At the the RPA on the bulk modulus (on r2SCAN's orbitals) level, tetragonal Ra4Hf3O10 in I4/mmm shows a random phase approximation (RPA) bulk modulus B of 130.9 GPa.